Calculated properties

We ran r2SCAN+U on monoclinic CaCo$_4$O$_8$ (space group C2/m, No. 12) and found that its average atomic basin volume of calcium from Bader analysis is 13.2 Å^3, its average atomic basin volume of cobalt from Bader analysis is 6.9 Å^3 and its average atomic basin volume of oxygen from Bader analysis is 13.3 Å^3.
We ran r2SCAN on tetragonal BiCuOSe (bismuth copper selenium oxide) (space group P4/nmm, No. 129) and found that its average atomic basin volume of bismuth from Bader analysis is 18.9 Å^3, its average atomic basin volume of copper from Bader analysis is 13.2 Å^3, its average atomic basin volume of oxygen from Bader analysis is 12.3 Å^3 and its average atomic basin volume of selenium from Bader analysis is 24.9 Å^3.
We ran r2SCAN on tetragonal Rh$_2$ZrSn (space group I4/mmm, No. 139) and found that its average atomic basin volume of rhodium from Bader analysis is 18.7 Å^3, its average atomic basin volume of zirconium from Bader analysis is 12.8 Å^3 and its average atomic basin volume of tin from Bader analysis is 17.5 Å^3.
We ran r2SCAN+rVV10 on rhombohedral SbI3 (space group R-3) and found that its average atomic basin volume of antimony from Bader analysis is 23.0 Å^3 and its average atomic basin volume of iodine from Bader analysis is 47.0 Å^3.